Q: What does PET-OMAD-S (machine-learned potential) give for B2 RhY?
A: The volume of the unit cell (Z = 1) is 38.61 Å³ and the volume per atom is 19.30 Å³.

Task: estimate the vdW-DF2 result for Hg<sub>2</sub>SiTe<sub>4</sub> in I-42m, tetragonal.
Answer: volume of the unit cell (14 atoms) 516.4 Å³ and volume per atom 36.88 Å³

Q: What does r2SCAN give for Na3Pd13Si2 in P4/mmm?
A: The volume of the unit cell (18 atoms) is 281.7 Å³.

Task: estimate the LDA result for 9R-BaSiO<sub>3</sub>.
Answer: volume of the unit cell (hexagonal axes, 45 atoms) 514.2 Å³

Task: estimate the PBEsol result for Ag3Al4 in C2/m.
Answer: volume of the unit cell (Z = 2) 226.9 Å³

Task: estimate the MS1 result for B<sub>2</sub>Al<sub>2</sub>N<sub>3</sub>As in Cmm2, orthorhombic.
Answer: volume of the unit cell 166.2 Å³, number of atoms in the cell 16 and volume per atom 10.39 Å³

Q: What does r2SCAN give for HfSi<sub>2</sub>C<sub>3</sub> in Cmc2<sub>1</sub>, orthorhombic?
A: The volume of the unit cell (Z = 4) is 282.9 Å³.

Task: estimate the r2SCAN result for the lanthanum platinum aluminum silicide La<sub>2</sub>Pt<sub>4</sub>Al<sub>3</sub>Si in P-4m2, tetragonal.
Answer: volume of the unit cell (10 atoms) 191.6 Å³ and volume per atom 19.16 Å³

Task: estimate the r²SCANh result for the silver beryllium tin telluride Ag<sub>2</sub>BeSnTe<sub>4</sub> in I-42m, tetragonal.
Answer: volume of the unit cell 482.9 Å³, number of formula units Z 2 and volume per atom 30.18 Å³

Q: What does r²SCAN+SOC give for Rb<sub>2</sub>SeBr<sub>4</sub> in I4/mmm, tetragonal?
A: The volume of the unit cell is 538.7 Å³ and the number of atoms in the cell is 14.

Q: What does r2SCAN give for GaAl<sub>3</sub>Cd<sub>4</sub>As<sub>4</sub>O<sub>4</sub> in P1, triclinic?
A: The volume of the unit cell is 302.3 Å³, the number of formula units Z is 1 and the volume per atom is 18.90 Å³.

Task: estimate the PBEsol result for Zr<sub>2</sub>OF<sub>5</sub> in I4/mmm, tetragonal.
Answer: volume of the unit cell (Z = 2) 279.2 Å³

Q: What does rev-vdW-DF2 give for YOBr in P4/nmm?
A: The volume of the unit cell (Z = 2) is 123.0 Å³.

Task: estimate the r2SCAN result for the lead platinum titanium oxide PbPtTiO<sub>6</sub> in P-31c, trigonal.
Answer: volume of the unit cell 212.2 Å³, number of formula units Z 2 and volume per atom 11.79 Å³

Task: estimate the r2SCAN result for YPdGa<sub>2</sub> intermetallic in Cmcm, orthorhombic.
Answer: volume of the unit cell 293.3 Å³ and number of formula units Z 4

Task: estimate the WC result for quaternary Heusler SnNiCoMn in F-43m, cubic.
Answer: volume of the unit cell 211.0 Å³ and number of atoms in the cell 16